Calculated properties

Zn2SSe in P-4m2 by HSE06 -> unit-cell parameter a 3.935 Å, c lattice constant 11.11 Å, D_calc 4.666 g cm⁻³, mean nearest-neighbour distance 2.399 Å, shortest S–neighbor distance in the first coordination shell 2.367 Å, first-shell S bond distance (max.) 2.368 Å
Fm-3m AgBr(100) on Fd-3m Ge(110), fit 4 by r²SCAN+rVV10 -> work of separation (WoS) 0.811 J/m2, minimum atom–atom distance between film and substrate 2.50 Å, interface dipole potential step ΔV 0.245 eV
Sr2Au3Ga2 in Cmcm by r2SCAN -> Vzz(Ga) 5.66 ×10²¹ V/m², Ga quadrupolar asymmetry parameter ηQ 0.28, magnitude of the Ga quadrupole coupling constant 23.4 MHz, highest Ga NQR frequency 11.8 MHz
CuZn(110) on AlF3(01−12) (rhombohedral trifluoride structure) by r²SCAN+rVV10 -> interface spacing 2.23 Å
CAtN in R3m, with the lattice vectors of CIN by HISS+SOC -> calculated minimum vertical band gap 4.675 eV, direction-averaged hole mass mh (harmonic mean) 0.781 m₀
Ta3Nb3Sn2 in R32 by r2SCAN -> shear modulus μ 24 GPa, Young's modulus of elasticity 68 GPa
chalcopyrite NaPN2 in I-42d by r²SCAN+rVV10 -> D_calc 3.20 g cm⁻³, signed distance to the hull of all other phases (positive above) -227 meV/atom, cohesive energy 4.42 eV/atom
Cd2Sn2SbP3 in C2, V_Cd by r²SCAN+rVV10 with HSE06 band edges (remark: further charges may be stable) -> (0/2−) transition level above the valence band 0.58 eV, (0/2−) transition level below the conduction band 0.23 eV
La2Pd4In3Si in P-4m2 by SevenNet-0 (machine-learned potential) -> E_form -0.69 eV/atom
NaBrO2·3H2O in P-1 by r²SCAN+rVV10 -> effective mass of electrons at an angle of 5° to the crystallographic a axis 0.56 m₀, me* at 15° from b 6.4 m₀
CaHgPb in P63/mmc, (11-24) surface, CaHgPb-terminated, with CaHgPb beneath by r2SCAN -> workfunction 3.70 eV
AlB2(0001) (P6/mmm)/GeO2(101) (P42/mnm), coincidence cell 3 by r²SCAN+rVV10 with HSE06 band edges (remark: this method failed a lab check: a barrier's change between two metals on one substrate) -> electron Schottky barrier 0.0647 eV, hole Schottky barrier 3.69 eV
Pb3In on amorphous SiO2 by r²SCAN with HSE06 band edges (remark: a learned potential made the glass; doubtful) -> hole Schottky barrier 5.29 eV
Nb5Al4 in P63/mcm by r2SCAN -> average QTAIM charge of Nb 0.16 e, average QTAIM charge of Al -0.20 e
CsMg2P3O10 in Pbcn by r2SCAN -> 5p orbital population per Cs atom (occupied states) 6.0, Cs 5p-band center vs. VBM (occupied states) -6.12 eV, 3p orbital population per P atom (occupied states) 1.1, P 3p-band center vs. VBM (occupied states) -5.16 eV, 2p orbital population per O atom (occupied states) 5.1, O 2p-band center vs. VBM (occupied states) -2.71 eV
Ga4TiO8 in C2/m, Cl_O, Wyckoff position 4i (0.44, 0, 0.08) by r²SCAN with HSE06 band edges (remark: further charges may be stable) -> zero-phonon transition energy for hole capture by the q = 0 defect 3.48 eV, Franck–Condon shift for hole capture at charge 0 0.84 eV, mean phonon energy Eph for capture of a hole by the 0 charge state 74 meV, S (Huang–Rhys, lower bound) for h⁺ capture at q = 0 11.4, crossing-point barrier for nonradiative multiphonon hole capture by the center in charge state 0 2.07 eV, free-to-bound emission peak (radiative hole capture, initial q = 0) 2.64 eV
NiPtNbO6 in P42nm by HSE06 -> max abs(m) in Ni atomic spheres 1.76 Bohr magnetons, max abs(m) in Pt atomic spheres 0.30 Bohr magnetons, max abs(m) in O atomic spheres 0.16 Bohr magnetons
TaV2Nb2Si10 in I4/mmm, at 7.5 GPa by PBEsol -> mean atomic volume 13.2 Å3/atom
MgPtNbO6 in P42nm by r2SCAN -> Pt-projected spin moment magnitude from a calculation with spin-orbit coupling 0.19 Bohr magnetons, net spin moment with SOC 0.68 μB per formula unit
Hf4Ti2Al3N3 in C2/c by r2SCAN -> average Bader volume of Hf 14.3 Å³, average Bader volume of Ti 10.4 Å³, average Bader volume of Al 21.4 Å³, average Bader volume of N 11.6 Å³
C8H4Cl2N2 in C2/c by r²SCAN+rVV10 -> density of states effective mass for electrons 5.3 m₀, electron effective density of states (Nc) at 300 K 3e+20 cm^-3, ΔE to next CB 0.03 eV, effective hole mass 2.9 m₀, density of states effective mass of holes 3.5 m₀, effective density of states in the valence band at 300 K 1.6e+20 cm^-3
Ca5V3O13 in P63/m by r2SCAN -> average QTAIM charge of Ca 1.64 e, average QTAIM charge of V 2.23 e, average QTAIM charge of O -1.15 e
NbVW in P4/nmm by r2SCAN -> unscreened free-electron (Drude) plasma energy 6.36 eV, minimum unscreened ħω_p over polarizations 4.50 eV, lowest plasmon energy 14.60 eV, plasmonic figure of merit −ε′/ε″ at 633 nm 0.09, solar absorptance at zero transmittance 33 %, light transmittance τv of a 10 nm layer 17 %
Mg17RhZn11 in Cm by r2SCAN -> 4d orbital population per Rh atom (occupied states) 9.0, centre of gravity of the occupied Rh 4d states with respect to the Fermi energy -2.32 eV, 3d orbital population per Zn atom (occupied states) 10, centre of gravity of the occupied Zn 3d states with respect to the Fermi energy -7.64 eV